Computed values

A neutral Ag vacancy in Ba4MgAg3 (space group Pmm2) was studied in r2SCAN, where its net moment change per monovacancy (ΔM_vac) equals 0.01 μ_B.

Within r²SCAN+rVV10, neutral V_Ag in orthorhombic Ag2SbSe3 (space group Pnma, orthorhombic) is found to have a net moment change per monovacancy (ΔM_vac) of 0.00 μ_B.

A neutral Cu vacancy in AgCuInGaTe4 (space group I-4) was studied in r2SCAN, where its net moment change per monovacancy (ΔM_vac) equals 0.00 μ_B.